Simulation summary

Compound	Space group	Theory	Result
Rb3Sr(BO3)2	P-3m1	r2SCAN meta-GGA	formation energy relative to the convex hull 29 meV atom⁻¹; cohesion energy 5.13 eV per atom; density of states at the Fermi level 0.46 per eV per atom; γ_band 13.0 mJ/(mol K²); ρ 3.61 g/cm³
HfTa₆Sn₆	P6/mmm, hexagonal	r2SCAN meta-GGA	formation energy relative to the convex hull 1 meV atom⁻¹; cohesion energy 5.78 eV per atom; density of states at the Fermi level 0.39 per eV per atom; γ_band 12.0 mJ/(mol K²); ρ 12.19 g/cm³; ΔEf with SOC -0.121 eV per atom